Calculated properties

| Crystal | Symmetry | Case | Functional | Remark | Result |
|---|---|---|---|---|---|
| 1T-zirconium disulphide | #164 | - | r²SCAN+D4 | - | volume 23.2 Å³ per atom |
| tetragonal FeIr<sub>2</sub>Al<sub>3</sub> | #123 | - | DFT-r2SCAN | doubtful: the average over energy may be far from the value at the Fermi level itself, and can even change the other way | density of states within about 0.2 eV of the Fermi level 0.330 states/eV per atom |
| cubic Sm<sub>3</sub>AlC | #221 | - | r²SCAN+SOC | The undoped crystal's own electrons and holes change the coefficient by 10 μV/K or more up to 10²⁰ per cm³ at 300 K, up to 10²¹ at 600 K and up to 10²¹ at 900 K, and the second set's often at heavier doping and lower temperature too. Those values hang on the overlap, and on giving electrons and holes the same relaxation time. r2SCAN can close a real gap | undoped Seebeck coefficient with scattering by density of states (300 K) -24 μV/K; undoped Seebeck coefficient with scattering by density of states (600 K) -18 μV/K; undoped Seebeck coefficient with scattering by density of states (900 K) -28 μV/K |
| orthorhombic Cd<sub>4</sub>HgSe<sub>2</sub>Te<sub>3</sub> | #44 | - | DFT-HSE06 | - | calculated band gap 0.93 eV |
| monoclinic HgSb<sub>2</sub>Se<sub>2</sub>Cl<sub>2</sub> | #12 | - | r²SCAN+SOC | - | valence spin splitting 0.00 meV; valence spin splitting coefficient α 0.00 eV Å; conduction spin splitting 0.00 meV; conduction spin splitting coefficient α 0.00 eV Å |
| CsLaGe2O6 | C2/c | - | DFT-r2SCAN | - | electrons per atom (filled shells, Ge 4s) 0.6; band centre from the valence band top (filled shells, Ge 4s) -6.78 eV; electrons per atom (filled shells, Ge 4p) 1.0; band centre from the valence band top (filled shells, Ge 4p) -3.56 eV; electrons per atom (filled shells, O 2p) 5.0; band centre from the valence band top (filled shells, O 2p) -1.70 eV |
| tetragonal ScPt<sub>2</sub>Zn | #139 | - | DFT-r2SCAN | - | quadrupole coupling size (Zn) 5.33 MHz; highest NQR line (Zn) 1.60 MHz |
| Ag2CrTe4 | Imma | (010) surface, ending in half a plane of Ag over Te | r²SCAN+rVV10 | - | surface energy 0.28 J/m² |